{"compound": "ordered KI₁.₅Cl₀.₅", "space_group": "P1̄", "method": "PBEsol", "density ρ [g cm⁻³]": 3.140, "average distance from each atom to its closest neighbor [angstrom]": 2.977, "lattice constant a [angstrom]": 6.916, "unit-cell parameter b [angstrom]": 6.974, "c lattice constant [angstrom]": 11.32, "mean nearest-neighbour (NN) separation for chlorine [angstrom]": 2.588}
{"compound": "Fe₆Al₉Ge", "space_group": "P4mm", "method": "r²SCAN", "density ρ [g cm⁻³]": 5.38, "energy relative to competing phases [meV per atom]": 56, "atomisation energy per atom [eV atom⁻¹]": 4.19, "density of states at the Fermi energy [per eV per atom]": 0.27}
{"compound": "Rb₂RuO₄", "space_group": "P2₁/c", "method": "r²SCAN", "density ρ [g cm⁻³]": 4.00, "atomisation energy per atom [eV atom⁻¹]": 4.21}
{"compound": "TiTa5Mo4", "space_group": "P4/mmm", "method": "r²SCAN", "density ρ [g cm⁻³]": 13.2}
{"compound": "TaCrPt₆", "space_group": "P6̄m2", "method": "r²SCAN", "density ρ [g cm⁻³]": 19.07, "c lattice constant [angstrom]": 4.557, "⟨d_NN⟩ (Ta site, 12-fold coordination) [angstrom]": 2.785}
{"compound": "Li₅N", "space_group": "C2/m", "method": "r²SCAN", "density ρ [g cm⁻³]": 0.94, "energy relative to competing phases [meV per atom]": 11, "atomisation energy per atom [eV atom⁻¹]": 2.40, "density of states at the Fermi energy [per eV per atom]": 0.16}
{"compound": "As2O5", "space_group": "C2/c", "experimental value": "As2O5 (P212121): cohesive energy 4.32 eV per atom; As2O5 (amorphous): density 4.32 g/cm³ (298 K)", "method": "r2SCAN+rVV10", "density ρ [g cm⁻³]": 5.06, "energy relative to competing phases [meV per atom]": 68, "atomisation energy per atom [eV atom⁻¹]": 4.10}
{"compound": "V₃Co₃Ga₂", "space_group": "Pn3̄m", "method": "PBEsol", "density ρ [g cm⁻³]": 8.27, "energy relative to competing phases [meV per atom]": 8, "density of states at the Fermi energy [per eV per atom]": 0.63}
{"compound": "Ag₇PdF₁₂", "space_group": "R3̄", "method": "r²SCAN", "density ρ [g cm⁻³]": 6.07}
{"compound": "CaRu₆P₄", "space_group": "P6̄m2", "method": "r²SCAN", "density ρ [g cm⁻³]": 8.36, "energy relative to competing phases [meV per atom]": 22, "atomisation energy per atom [eV atom⁻¹]": 5.57, "density of states at the Fermi energy [per eV per atom]": 0.40}
{"compound": "amorphous Ni₇₆Cu₁₁Si₁₃ (at.%)", "method": "r²SCAN", "remark": "a learned potential made the glass; some cells are partly ordered", "density ρ [g cm⁻³]": 8.44}
{"compound": "Cs₂PtGe₃", "space_group": "P6̄2m", "method": "r²SCAN", "density ρ [g cm⁻³]": 5.60, "energy relative to competing phases [meV per atom]": 73, "atomisation energy per atom [eV atom⁻¹]": 3.41}
{"compound": "Ca₂CuAl₄Ge₂", "space_group": "I4/mmm", "method": "r²SCAN", "density ρ [g cm⁻³]": 3.77, "energy relative to competing phases [meV per atom]": 29, "atomisation energy per atom [eV atom⁻¹]": 3.79, "density of states at the Fermi energy [per eV per atom]": 0.31}
{"compound": "Ta11Pd20Hg8", "space_group": "Pmmn", "method": "r2SCAN+rVV10", "density ρ [g cm⁻³]": 14.17, "energy relative to competing phases [meV per atom]": 22, "atomisation energy per atom [eV atom⁻¹]": 5.12, "density of states at the Fermi energy [per eV per atom]": 0.53}
{"compound": "RbLiSe", "space_group": "P4/nmm", "method": "r2SCAN+rVV10", "density ρ [g cm⁻³]": 3.65, "energy relative to competing phases [meV per atom]": -52, "atomisation energy per atom [eV atom⁻¹]": 3.11}
{"compound": "LaRu2SiC", "space_group": "Cmcm", "method": "r²SCAN", "density ρ [g cm⁻³]": 7.88, "energy relative to competing phases [meV per atom]": -16, "atomisation energy per atom [eV atom⁻¹]": 6.37, "density of states at the Fermi energy [per eV per atom]": 0.52}
{"compound": "amorphous Si69Zn31 oxide", "method": "r2SCAN+rVV10", "remark": "a learned potential made the glass", "density ρ [g cm⁻³]": 2.94}
{"compound": "Sr4Sn5W2O12", "space_group": "P1", "system": "no spin", "method": "r²SCAN", "density ρ [g cm⁻³]": 6.11, "atomisation energy per atom [eV atom⁻¹]": 5.36, "density of states at the Fermi energy [per eV per atom]": 0.065}
{"compound": "TiNF", "space_group": "Pmmn", "method": "vdW-DF-cx", "density ρ [g cm⁻³]": 3.78, "energy relative to competing phases [meV per atom]": 84}
{"compound": "Sc4Zn", "space_group": "C2/m", "method": "r²SCAN", "density ρ [g cm⁻³]": 3.61, "energy relative to competing phases [meV per atom]": 51, "atomisation energy per atom [eV atom⁻¹]": 3.64, "density of states at the Fermi energy [per eV per atom]": 0.79}
{"compound": "amorphous Co₇₁Zr₉B₂₀ (at.%)", "method": "r²SCAN", "remark": "a learned potential made the glass", "density ρ [g cm⁻³]": 8.087, "formation energy [eV atom⁻¹]": -0.050}
{"compound": "TaCo3", "space_group": "R-3m", "experimental value": "TaCo3 (α, Cu3Au type, Pm-3m): density 12.25 g/cm³ (X-ray density, metastable phase, X-ray diffraction)", "method": "r²SCAN", "density ρ [g cm⁻³]": 12.54, "energy relative to competing phases [meV per atom]": 21, "atomisation energy per atom [eV atom⁻¹]": 5.62, "density of states at the Fermi energy [per eV per atom]": 0.75}
{"compound": "CuMg₂InS₄", "space_group": "I4̄2m", "method": "r2SCAN+rVV10", "density ρ [g cm⁻³]": 3.40, "energy relative to competing phases [meV per atom]": 44, "atomisation energy per atom [eV atom⁻¹]": 3.96}
{"compound": "BiMnRhSe₄", "space_group": "Pnma", "method": "r2SCAN+rVV10", "density ρ [g cm⁻³]": 7.37, "energy relative to competing phases [meV per atom]": 95, "atomisation energy per atom [eV atom⁻¹]": 3.75}
{"compound": "Li₄CuSi", "space_group": "P4/mmm", "method": "r²SCAN", "density ρ [g cm⁻³]": 1.748, "average distance from each atom to its closest neighbor [angstrom]": 2.620, "lattice constant a [angstrom]": 4.252, "c lattice constant [angstrom]": 6.270, "⟨d_NN⟩ (Li site, 10-fold coordination) [angstrom]": 2.887}
{"compound": "Si5Se6", "space_group": "F-43m", "method": "r²SCAN", "density ρ [g cm⁻³]": 3.44, "energy relative to competing phases [meV per atom]": 55, "atomisation energy per atom [eV atom⁻¹]": 3.88}
{"compound": "Er₃Cu₃Sb₄", "space_group": "I4̄3d", "method": "r2SCANh", "density ρ [g cm⁻³]": 9.20, "energy relative to competing phases [meV per atom]": -13}
{"compound": "amorphous (TiO₂)₀.₅₉(SiO₂)₀.₂₉(HfO₂)₀.₁₂", "method": "r2SCAN+rVV10", "remark": "a learned potential made the glass", "density ρ [g cm⁻³]": 4.033, "elastic modulus [GPa]": 97.209, "mean coordination of the cations": 5.064, "average bond length d_avg [angstrom]": 1.878, "formation energy [eV atom⁻¹]": -3.224}
{"compound": "ordered ZrIr₂Sn₀.₅Si₀.₅", "space_group": "C2/m", "system": "(2,2) superlattice", "method": "r²SCAN", "density ρ [g cm⁻³]": 13.41, "average distance from each atom to its closest neighbor [angstrom]": 2.602, "lattice constant a [angstrom]": 10.89, "unit-cell parameter b [angstrom]": 3.467, "c lattice constant [angstrom]": 14.40, "lattice parameter β (conventional cell) [degrees]": 90.49}
{"compound": "RaIn₂Te₄", "space_group": "I422", "method": "r2SCAN+rVV10", "density ρ [g cm⁻³]": 5.89, "atomisation energy per atom [eV atom⁻¹]": 3.35}
{"compound": "amorphous Ge₃₅Sb₂₅S₄₀ (at.%)", "method": "r2SCAN+rVV10", "remark": "a learned potential made the glass", "density ρ [g cm⁻³]": 4.32}
{"compound": "LiTmW2O8", "space_group": "P2/c", "system": "no spin", "method": "r²SCAN", "density ρ [g cm⁻³]": 7.83}